We ran HSE06 on Nb3BC3 (#44) and found that its cell volume (Z = 2) is 145.9 Å³.
We ran r²SCAN on ScLa2 (I4/mmm) and found that its unit cell volume is 197.2 Å³ and its number of atoms in the cell is 6.
We ran PBEsol on Os2Ir2Pt (#166) and found that its volume of the unit cell (hexagonal axes, Z = 3) is 212.8 Å³.
When Hf2TiSSe5 (#8) is calculated with r2SCAN+D3(BJ)-ATM, the unit-cell volume is 431.0 Å³ and the number of formula units Z is 2.